AlInGa₂O₆ [Cm] / PBEsol / conventional cell volume: 219.9 Å³ / number of formula units Z: 2
Ba₆IrPd₂ [Pnnm] / r2SCAN / unit cell volume: 795.2 Å³ / number of formula units Z: 2